First-principles data

compound, symmetry, theory, remark, result
La₃MgC₄, "C2/m, #12", r2SCAN, -, single-crystal elastic constant C11 151 GPa; single-crystal elastic constant C12 38.7 GPa; single-crystal elastic constant C13 38.6 GPa; single-crystal elastic constant C22 148 GPa; single-crystal elastic constant C23 36.5 GPa; single-crystal elastic constant C33 184 GPa
NiIr₅, "Pmmn, #59", r2SCAN, -, single-crystal elastic constant C11 538 GPa; single-crystal elastic constant C12 237 GPa; single-crystal elastic constant C13 249 GPa; single-crystal elastic constant C22 623 GPa; single-crystal elastic constant C23 173 GPa; single-crystal elastic constant C33 624 GPa
AgBi(SeO₄)₂, "I-4, #82", r2SCAN, elastically unstable, single-crystal elastic constant C11 133 GPa; single-crystal elastic constant C12 107 GPa; single-crystal elastic constant C13 70.8 GPa; single-crystal elastic constant C33 128 GPa; single-crystal elastic constant C44 26.0 GPa; single-crystal elastic constant C66 38.6 GPa
Na₂NiAlF₇ weberite, -, r²SCAN+U, -, single-crystal elastic constant C11 127 GPa; single-crystal elastic constant C12 49.5 GPa; single-crystal elastic constant C13 33.2 GPa; single-crystal elastic constant C22 131 GPa; single-crystal elastic constant C23 55.1 GPa; single-crystal elastic constant C33 126 GPa
Y₄CBiSb, "Cmcm, #63", r²SCAN+rVV10, -, single-crystal elastic constant C44 18.1 GPa; single-crystal elastic constant C55 61.9 GPa; single-crystal elastic constant C66 18.2 GPa
Ba₃Pd₄P₄, "C2/m, #12", r2SCAN, -, single-crystal elastic constant C44 30.1 GPa; single-crystal elastic constant C55 42.6 GPa; single-crystal elastic constant C66 36.3 GPa; single-crystal elastic constant C15 -1.8 GPa; single-crystal elastic constant C25 2.3 GPa; single-crystal elastic constant C35 -1.9 GPa
Pt₆Ge₅, "P2₁/m, #11", r2SCAN, -, single-crystal elastic constant C11 238 GPa; single-crystal elastic constant C12 139 GPa; single-crystal elastic constant C13 119 GPa; single-crystal elastic constant C22 200 GPa; single-crystal elastic constant C23 130 GPa; single-crystal elastic constant C33 295 GPa
C₃₀H₃₀Er₂N₂O₁₆, "P-1, #2", r²SCAN+rVV10, -, single-crystal elastic constant C44 10.7 GPa; single-crystal elastic constant C55 16.4 GPa; single-crystal elastic constant C66 22.3 GPa; single-crystal elastic constant C14 -0.3 GPa; single-crystal elastic constant C15 -4.1 GPa; single-crystal elastic constant C16 -11.5 GPa
sodium trithiophosphate (Na₃POS₃), "Cmc2₁, #36", r2SCAN, -, single-crystal elastic constant C11 57.1 GPa; single-crystal elastic constant C12 14.5 GPa; single-crystal elastic constant C13 19.3 GPa; single-crystal elastic constant C22 55.3 GPa; single-crystal elastic constant C23 16.6 GPa; single-crystal elastic constant C33 56.2 GPa
Ca₃PtAl₃, "C2/m, #12", r2SCAN, -, single-crystal elastic constant C46 5.3 GPa
HgAsP, "P-1, #2", r²SCAN+rVV10, -, single-crystal elastic constant C24 2.4 GPa; single-crystal elastic constant C25 -0.5 GPa; single-crystal elastic constant C26 -9.1 GPa; single-crystal elastic constant C34 -0.6 GPa; single-crystal elastic constant C35 -0.9 GPa; single-crystal elastic constant C36 14.7 GPa
Sr₂MgWN₄, "Pmmn, #59", r2SCAN, elastically unstable, single-crystal elastic constant C44 -31.9 GPa; single-crystal elastic constant C55 30.7 GPa; single-crystal elastic constant C66 58.7 GPa
ScRh2, Fd-3m, r2SCAN, -, single-crystal elastic constant C11 266 GPa; single-crystal elastic constant C12 150 GPa; single-crystal elastic constant C44 101 GPa
Sr₂ZnIn₃, "Cm, #8", r2SCAN, -, single-crystal elastic constant C11 74.8 GPa; single-crystal elastic constant C12 21.7 GPa; single-crystal elastic constant C13 18.3 GPa; single-crystal elastic constant C22 86.6 GPa; single-crystal elastic constant C23 25.7 GPa; single-crystal elastic constant C33 76.2 GPa
gold monosulfide (AuS), "C2/m, #12", r²SCAN+rVV10, -, single-crystal elastic constant C44 19.0 GPa; single-crystal elastic constant C55 15.3 GPa; single-crystal elastic constant C66 4.7 GPa; single-crystal elastic constant C15 -9.1 GPa; single-crystal elastic constant C25 3.8 GPa; single-crystal elastic constant C35 -7.9 GPa
La2SiAs, Cmcm, r²SCAN+rVV10, -, single-crystal elastic constant C44 22.6 GPa; single-crystal elastic constant C55 78.1 GPa; single-crystal elastic constant C66 32.3 GPa
MgZn₂WN₄, "I-42m, #121", r2SCAN, -, single-crystal elastic constant C11 220 GPa; single-crystal elastic constant C12 119 GPa; single-crystal elastic constant C13 123 GPa; single-crystal elastic constant C33 197 GPa; single-crystal elastic constant C44 88.5 GPa; single-crystal elastic constant C66 92.2 GPa
ZnAlCrO₄, "Imma, #74", r²SCAN+U, -, single-crystal elastic constant C44 123 GPa; single-crystal elastic constant C55 128 GPa; single-crystal elastic constant C66 66.2 GPa
Gd₄Ni₁₃C₄, "Cmmm, #65", r2SCAN, -, single-crystal elastic constant C44 55.0 GPa; single-crystal elastic constant C55 53.1 GPa; single-crystal elastic constant C66 77.2 GPa
Ti₄VO₈, "P1, #1", r²SCAN+U, -, single-crystal elastic constant C45 0.3 GPa; single-crystal elastic constant C46 16.5 GPa; single-crystal elastic constant C56 -8.4 GPa
Ti₃Zn₇, "C2/m, #12", r2SCAN, -, single-crystal elastic constant C44 79.8 GPa; single-crystal elastic constant C55 37.1 GPa; single-crystal elastic constant C66 66.9 GPa; single-crystal elastic constant C15 10.6 GPa; single-crystal elastic constant C25 15.1 GPa; single-crystal elastic constant C35 -33.9 GPa
Ca3Te2, R-3m, r²SCAN+rVV10, -, single-crystal elastic constant C11 54.8 GPa; single-crystal elastic constant C12 15.9 GPa; single-crystal elastic constant C13 18.2 GPa; single-crystal elastic constant C33 64.9 GPa; single-crystal elastic constant C44 13.6 GPa; single-crystal elastic constant C14 -6.6 GPa
Cu₂InCrO₄, "P-3m1, #164", r²SCAN+U, -, single-crystal elastic constant C11 219 GPa; single-crystal elastic constant C12 79.8 GPa; single-crystal elastic constant C13 117 GPa; single-crystal elastic constant C33 416 GPa; single-crystal elastic constant C44 23.7 GPa; single-crystal elastic constant C14 -0.9 GPa
Zn2(SO3)(SO4), P-1, r2SCAN, -, single-crystal elastic constant C45 -8.5 GPa; single-crystal elastic constant C46 -3.0 GPa; single-crystal elastic constant C56 -1.9 GPa
CeNiAl₄, "Cmcm, #63", r2SCAN, -, single-crystal elastic constant C11 181 GPa; single-crystal elastic constant C12 30.3 GPa; single-crystal elastic constant C13 64.7 GPa; single-crystal elastic constant C22 172 GPa; single-crystal elastic constant C23 42.8 GPa; single-crystal elastic constant C33 161 GPa
LaScSn, "I4/mmm, #139", r2SCAN, -, single-crystal elastic constant C11 98.2 GPa; single-crystal elastic constant C12 41.2 GPa; single-crystal elastic constant C13 33.0 GPa; single-crystal elastic constant C33 121 GPa; single-crystal elastic constant C44 30.9 GPa; single-crystal elastic constant C66 58.0 GPa
LaYSc2Co, P4/mmm, r2SCAN, -, single-crystal elastic constant C11 99.7 GPa; single-crystal elastic constant C12 38.5 GPa; single-crystal elastic constant C13 35.5 GPa; single-crystal elastic constant C33 107 GPa; single-crystal elastic constant C44 31.3 GPa; single-crystal elastic constant C66 35.8 GPa
GeNTe, "C2/m, #12", r²SCAN+rVV10, -, single-crystal elastic constant C46 0.1 GPa
NiCo₅O₁₂, "P-1, #2", r²SCAN+U+rVV10, -, single-crystal elastic constant C11 340 GPa; single-crystal elastic constant C12 103 GPa; single-crystal elastic constant C13 20.6 GPa; single-crystal elastic constant C22 362 GPa; single-crystal elastic constant C23 22.0 GPa; single-crystal elastic constant C33 49.7 GPa
Y3Ir2Cu2Si4, Immm, r2SCAN, -, single-crystal elastic constant C11 218 GPa; single-crystal elastic constant C12 87.3 GPa; single-crystal elastic constant C13 85.1 GPa; single-crystal elastic constant C22 277 GPa; single-crystal elastic constant C23 79.7 GPa; single-crystal elastic constant C33 249 GPa
BaPt, "Cmcm, #63", r2SCAN, -, single-crystal elastic constant C11 66.2 GPa; single-crystal elastic constant C12 34.2 GPa; single-crystal elastic constant C13 34.9 GPa; single-crystal elastic constant C22 66.3 GPa; single-crystal elastic constant C23 40.3 GPa; single-crystal elastic constant C33 68.4 GPa
TiSnS2, P3m1, r²SCAN+rVV10, elastically unstable, single-crystal elastic constant C11 127 GPa; single-crystal elastic constant C12 37.3 GPa; single-crystal elastic constant C13 14.2 GPa; single-crystal elastic constant C33 109 GPa; single-crystal elastic constant C44 -10.3 GPa; single-crystal elastic constant C14 2.1 GPa